{"formula": "TiAl", "sg": "Fd-3m, no. 227", "xc": "PBEsol+DMFT", "maximum long-time d-shell magnetic moment in the paramagnetic phase [Bohr magnetons]": 0.621, "highest instantaneous on-site magnetic moment of the d electrons [Bohr magnetons]": 1.769, "quasiparticle mass renormalization": 1.561}
{"formula": "Pd5Ni", "sg": "R32, no. 155", "xc": "PBEsol+DMFT", "maximum long-time d-shell magnetic moment in the paramagnetic phase [Bohr magnetons]": 0.835, "highest instantaneous on-site magnetic moment of the d electrons [Bohr magnetons]": 1.051}